DFT results

| Formula | Space group | Theory | Volume of the conventional unit cell [Å³] | Number of formula units Z |
|---|---|---|---|---|
| intermetallic AuCuIn4 | P4/mmm | HSE06 hybrid DFT | 134.7 | 1 |